Simulation summary

Compound  Symmetry  Theory  Computed bandgap [eV]
MnNiRb2Br6  #225  HSE06  2.59